RhBa4I2Cl (P2/m) / hybrid DFT (HSE06) / calculated bandgap energy: 0.00 eV
In2Ca3As4 (Pnnm), arsenic vacancy (V_{As}), site 4g at 0.26 0.57 0 / r2SCAN+rVV10 with HSE06 band edges / (+1/0) charge transition level above the VBM: 0.37 eV / (+1/0) charge transition level below the CBM: 0.50 eV / (0/-1) charge transition level above the VBM: 0.55 eV / (0/-1) charge transition level below the CBM: 0.33 eV
AgNaSiF6 (P21/c) / DFT (r2SCAN) / net spin moment: 0.00 Bohr magnetons per atom
CuIn (C2/m) / DFT (r2SCAN) / Re ε_r at 633 nm wavelength: -17 / ε″(633 nm): 35
AlNaCs2As2 (Ibam) / r2SCAN+rVV10 / calculated lowest direct bandgap: 1.97 eV / calculated band-gap energy (incl. SOC): 1.74 eV
In8SbAs7 (F-43m) / r2SCAN+rVV10 / heat capacity per unit mass at room temperature: 0.244 J/g·K
Ir2VMo (P4/mmm) / DFT-PBEsol / ΔH_f: -0.40 eV atom⁻¹
Mg4TeSe2S (P-4m2), sulfur vacancy (V_{S}) / r2SCAN+rVV10 with HSE06 band edges / photoluminescence linewidth at room temperature for recombination of a conduction-band electron with the defect in charge state +1: 0.52 eV
K3HTe (Pm-3m) / r2SCAN+rVV10 / energy above hull (E_hull): 0.0 meV per atom / cohesion energy: 2.41 eV atom⁻¹ / ρ_calc: 2.76 g/cm³ / DFT+SOC formation energy: -0.880 eV atom⁻¹
Ag6SiO8Se (I41/amd), at 300 K / DFT (r2SCAN) / phonon frequency at which cumulative κ_lat reaches 50% of the total: 37 cm^-1 / phonon frequency at which cumulative κ_lat reaches 90% of the total: 261 cm^-1
silver(I) hexafluoroantimonate (R-3) / hybrid DFT (HSE06) / lowest Γ-point phonon frequency excluding acoustic modes (imaginary reported as negative): 34.72 cm^-1
junction between InGaAs (In fraction 0.875) and InAsP (P fraction 0.1875) on a (001) InAs substrate / HSE06+SOC / conduction-band offset (InAs0.8125P0.1875 minus In0.875Ga0.125As): 0.091 eV / valence-band offset (In0.875Ga0.125As minus InAs0.8125P0.1875): 0.082 eV / calculated band gap of In0.875Ga0.125As: 0.256 eV / calculated band gap of InAs0.8125P0.1875: 0.429 eV
NaCsSb(100) (I4/mmm), 8.2 Å film / DFT-PBEsol / DOS within ~0.2 eV of E_F: 0.727 states/eV per atom
NbIr on 4H-SiC(0001) / DFT (r2SCAN) / interfacial energy: 1.01 J m-2
CrCo2 (Cmcm), (001) surface, 5.9 Å film / DFT-PBEsol (remark: doubtful) / workfunction: 5.07 eV
SnCa2SeS2 (C2) / DFT (r2SCAN) / direction-averaged optical dielectric constant: 8.412 / directionally averaged long-wavelength refractive index: 2.900
Rb2OsI2Br4 (Fmmm) / r2SCAN+rVV10 / energy above hull (E_hull): 30 meV per atom / cohesion energy: 3.08 eV atom⁻¹ / ρ_calc: 5.10 g/cm³ / DFT+SOC formation energy: -0.966 eV atom⁻¹
Ag2Ba(11-20) (P6/mmm), 14.4 Å film / hybrid DFT (HSE06) / workfunction: 2.85 eV
HfFeNiAl (F-43m) / DFT (r2SCAN) / imaginary part of the dielectric constant due to interband transitions at 0.5 eV: 53 / imaginary part of the dielectric constant due to interband transitions at 0.75 eV: 38 / imaginary part of the dielectric constant due to interband transitions at 1 eV: 25 / imaginary part of the dielectric constant due to interband transitions at 1.25 eV: 21 / imaginary part of the dielectric constant due to interband transitions at 1.5 eV: 17 / imaginary part of the dielectric constant due to interband transitions at 2 eV: 17
Ba7In(BO3)6 (R-3) / DFT (r2SCAN) / net spin moment: 0.03 Bohr magnetons per atom
RhCa2Ge2 (P4/mbm) / DFT (r2SCAN) / first-neighbor distance r(Ge–Ge): 2.56 Å / minimum Rh–Ge interatomic distance: 2.61 Å / minimum Ca–Ge interatomic distance: 2.90 Å
4H SiC(0001)A with a hexagonal Ti2GaN(0001) overlayer, fit 2 / r2SCAN+rVV10 with HSE06 band edges (remark: this method failed a lab check: a barrier's change between two metals on one substrate) / n-type Schottky barrier: 1.47 eV / p-type Schottky barrier: 1.67 eV
C6H13FO5 (P21) / r2SCAN+rVV10 / electric field gradient V_zz at F: 27.3 ×10²¹ V/m² / F-site field-gradient asymmetry parameter: 0.06
Ba2Pd3InSn4 (P-4m2) / DFT (r2SCAN) / electric field gradient V_zz at Ba: 4.32 ×10²¹ V/m² / Ba-site field-gradient asymmetry parameter: 0.89 / magnitude of C_Q(Ba): 24.7 MHz / max. NQR freq. (Ba): 13.9 MHz / electric field gradient V_zz at In: -6.77 ×10²¹ V/m² / In-site field-gradient asymmetry parameter: 0.00
silicon ditelluride (Ibam) / rev-vdW-DF2 / ΔH_f: 0.03 eV atom⁻¹
GaInRh2Ba (P4/nmm) / DFT (r2SCAN) / ρ × λ (worst axis): 48.5 ×10⁻¹⁶ Ω m²
BiCuCo (F-43m) / optPBE-vdW (remark: without LO-TO splitting) / top zone-centre optical mode: 171 cm^-1
β-indium(II) selenide, antimony on the selenium site (Sb_{Se}) / hybrid DFT (HSE06) / (0/-1) charge transition level above the VBM: 0.36 eV / (0/-1) charge transition level below the CBM: 0.84 eV
Ir2Y5Sb (I4/mcm) / DFT (r2SCAN) / bare intraband plasma frequency ħω_p: 2.30 eV / lowest principal unscreened plasma frequency: 2.24 eV / energy of the lowest plasmon mode: 13.13 eV / α_s (opaque sample): 48 % / T_lum (film thickness 10 nm): 30 % / hyperbolic window width: 0.00 eV
NpNaI6 (R-3) / r2SCAN+U / magnitude of C_Q(I): 443 MHz / max. NQR freq. (I): 131 MHz
PaRuZn2 (P21/m) / DFT (r2SCAN) / Re ε_r at 633 nm wavelength: 4.1 / ε″(633 nm): 28
AgY5S8 (I-4) / DFT (r2SCAN) / ΔH_f: -2.12 eV atom⁻¹